Compound	Symmetry	Functional	Remark	Result
Zn3InO4	I-42m	r²SCAN+rVV10	doubtful: it includes the strain energy of another functional's geometry	ΔHf -1.55 eV/atom
C13H13NO	P-1	r²SCAN+rVV10	-	computed E_gap 3.69 eV